AgAsO3 [R-3, rhombohedral] was studied in r2SCAN, where its strongest infrared line equals 497 cm-1, its strongest infrared line's intensity equals 1369 km/mol, its total infrared intensity equals 3055 km/mol and its highest polar longitudinal frequency equals 737 cm-1.
Within r2SCAN+rVV10, La6OsCl10 [P-1, triclinic] is found to have an energy above hull of 29 meV/atom, a cohesive energy of 5.08 eV/atom, a density of 4.59 g/cm³ and a formation energy with spin-orbit coupling of -2.309 eV/atom.
Within r2SCAN+rVV10, K2AuAsS4 [P2_1/m, monoclinic] is found to have a mean on site force constant (K) of 26 N/m, a mean on site force constant (Au) of 129 N/m, a mean on site force constant (As) of 324 N/m and a mean on site force constant (S) of 135 N/m.
Na3Ag2AuF6 [C2/m, monoclinic] was studied in PBEsol, where its volume equals 15.0 Å³/atom.
Sr3MgPd [Cm, monoclinic] was studied in Meep, on r2SCAN, where its contrast of the mask's dense lines equals 96.5 % and its mask's difference in best focus between two pitches equals 19.1 nm.
In3WO7 [P1] was studied in r2SCAN+U, where its magnetic moment equals 0.00 μB/atom.
K3Ti2Cl9 [Cmc2_1, orthorhombic] was studied in HSE06, where its sizes of the largest moments within atomic spheres (Ti) equals 0.80 μB.
ScGe2TaO8 [I-4m2, tetragonal] was studied in vdW-DF2, where its volume equals 12.1 Å³/atom.
Ta2Co2AlGe [P-4m2, tetragonal] was studied in r2SCAN (remark: the magnetic order is undecided), where its magnetic moment equals 0.11 μB/atom.
the cubic ErSb(100)/tetragonal BaTiO3(100) interface was studied in r2SCAN+rVV10 (remark: this method failed a lab check: work of separation), where its work of separation equals 1.10 J/m².
Within r2SCAN with the coupling to phonons, LaThRu2As2O2 [P4mm, tetragonal] is found to have a Sommerfeld coefficient γ in r2SCAN of 4.96 mJ/(mol K²).
In(101) on HfSiO4(101) (zircon structure) was studied in r2SCAN+rVV10 with HSE06 band edges, where its electron barrier equals 2.91 eV.
Within r2SCAN, Sr2Pt4InSb3 [P-4m2, tetragonal] is found to have a permittivity at 633 nm (ε1) of -2.8 and a permittivity at 633 nm (ε2) of 14.
Y2RhIrSi4 [Amm2] was studied in r2SCAN, where its shear modulus equals 43.4 GPa, its Young's modulus equals 118 GPa, its Poisson ratio equals 0.36, its density equals 6.83 g/cm³, its hydrostatic bulk modulus equals 135 GPa and its universal anisotropy index equals 0.34.
Se_P in BeP2 [C2/c, monoclinic] (8f site at (0.17, 0.06, 0.92)) was studied in r2SCAN with HSE06 band edges, where its unpaired electrons (charge +1) equals 0.00 and its unpaired electrons (charge 0) equals 1.
Within r2SCAN, a-Ta0.4Si0.39Y0.12Ti0.09Ox (remark: a learned potential made the glass) is found to have a formation energy of -3.047 eV/atom.